bcc V (110) on top of α-Zn₂SiO₄ (112̄0) | r2SCAN+rVV10 | shortest distance across 1.98 Å | interface dipole -0.93 eV
P213 CoSi(110) on Pnma SnS(100) | r2SCAN+rVV10 | shortest distance across 2.28 Å | interface dipole 1.01 eV
monoclinic Hf₂Te (001) on top of cubic ZrO₂ (110) | r2SCAN+rVV10 | shortest distance across 1.98 Å | interface dipole 1.69 eV
cubic TiN (100) on top of cubic Gd₃Ga₅O₁₂ (110) | r2SCAN+rVV10 | shortest distance across 1.78 Å | interface dipole 0.0858 eV
R-3m LiPb(01-12) on P2/c InNbO4(010) | r2SCAN+rVV10 | shortest distance across 1.92 Å | interface dipole -0.31 eV
SiO₂ (100) [I4̄2d] on top of ferroelectric orthorhombic ZrO₂ (110), coincidence cell 2 | r2SCAN+rVV10 | shortest distance across 1.62 Å
R-3m Bi(01-12) on Pnma BiF3(010), fit 2 | r2SCAN+rVV10 | shortest distance across 3.10 Å | interface dipole -0.561 eV
TaN (112̄0) [P6̄2m] on top of tetragonal MnGa (101) | r2SCAN+rVV10 | shortest distance across 1.92 Å
cubic Mo₃Ge (100) on top of ferroelectric orthorhombic ZrO₂ (100) | r2SCAN+rVV10 | shortest distance across 2.04 Å | interface dipole -0.600 eV
P63/mmc Ti(0001) on Fm-3m LiCl(100) | r2SCAN+rVV10 | shortest distance across 2.69 Å | interface dipole 2.48 eV
orthorhombic Si₂N₂O (100) on top of rhombohedral MgB₉N (0001) | r2SCAN+rVV10 | shortest distance across 1.49 Å
Fd-3m Ge(111) on R-3m Sb2Te2Se(0001) | r2SCAN+rVV10 | shortest distance across 3.39 Å